Computed values

| formula | symmetry | functional | result |
|---|---|---|---|
| Y4Se3S | Pm-3m | PET-OMAD-S (machine-learned potential) | unit cell volume 178.3 Å³; number of formula units Z 1 |
| Ca2TiO4 | I4/mmm | HSE06 | unit cell volume (14 atoms) 172.6 Å³; volume per atom 12.33 Å³ |
| Ca2NF | R-3m | PBE | unit cell volume (hexagonal axes, 12 atoms) 189.2 Å³; volume per atom 15.76 Å³ |
| KAuPo | Pmma | PBEsol | volume of the conventional unit cell 216.6 Å³; number of atoms in the cell 6 |